Simulation summary

Calculations on SrIr2B2 in Fddd with r2SCAN yield a conventional cell volume of 615.0 Å³, a number of atoms in the cell of 40 and a volume per atom of 15.37 Å³.

Calculations on CsCl-type uranium monoantimonide with r2SCAN yield a volume of the unit cell (Z = 1) of 53.16 Å³.

Calculations on Sc<sub>2</sub>Mg<sub>3</sub>Co<sub>3</sub> in #164 with r2SCAN yield a unit-cell volume (Z = 5) of 693.6 Å³ and a volume per atom of 17.34 Å³.

With r2SCAN+rVV10, we obtain for Cs<sub>6</sub>HCl<sub>2</sub>F<sub>3</sub> in #12 a cell volume V of 762.7 Å³ and a number of atoms in the cell of 24.

Calculations on MnSe (manganese monoselenide) in #38 with r2SCAN yield a unit cell volume of 285.8 Å³, a number of formula units Z of 6 and a volume per atom of 23.82 Å³.

Calculations on SrLa<sub>2</sub>TiO<sub>6</sub> in #148 with r2SCANh yield a cell volume (hexagonal axes, 30 atoms) of 437.4 Å³.

Calculations on Sc<sub>2</sub>Ag<sub>3</sub>In<sub>3</sub> in #47 with r2SCAN yield a cell volume (8 atoms) of 163.7 Å³ and a volume per atom of 20.46 Å³.

With PET-OMAD-S (machine-learned potential), we obtain for GeSi<sub>2</sub>N<sub>4</sub> in #9 a cell volume V (28 atoms) of 284.5 Å³ and a volume per atom of 10.16 Å³.

Calculations on Sb<sub>3</sub>AsTe<sub>3</sub> in #11 with r2SCAN+rVV10 yield a unit cell volume of 439.0 Å³ and a number of formula units Z of 2.

With revTPSS, we obtain for anti-CdI2-type Ti2O in P-3m1 a volume of the unit cell of 36.19 Å³, a number of formula units Z of 1 and a volume per atom of 12.06 Å³.

Calculations on In<sub>2</sub>ZrBr<sub>6</sub> in #225 with optB86b-vdW yield a cell volume of 1138 Å³, a number of atoms in the cell of 36 and a volume per atom of 31.62 Å³.

With r2SCAN, we obtain for TaIrGe in #62 a volume of the conventional unit cell of 190.9 Å³ and a number of formula units Z of 4.